{"compound": "NaO3V", "space_group": "Cc, monoclinic", "method": "r2SCAN meta-GGA", "r2SCAN-calculated ε_inf": 5.12}
{"compound": "elpasolite CrF6KRb2", "method": "r²SCAN+U", "m_e* [m₀]": 5.20}
{"compound": "BiMgPt5", "space_group": "P4/mmm, tetragonal", "method": "r2SCAN meta-GGA", "formation energy per atom [eV/atom]": -0.40}
{"compound": "Al6Cu6Ti", "space_group": "Immm, orthorhombic", "method": "r2SCAN meta-GGA", "elastic constant C11 [GPa]": 241, "elastic constant C12 [GPa]": 67.0, "elastic constant C13 [GPa]": 86.3, "elastic constant C22 [GPa]": 287, "elastic constant C23 [GPa]": 59.6, "elastic constant C33 [GPa]": 265}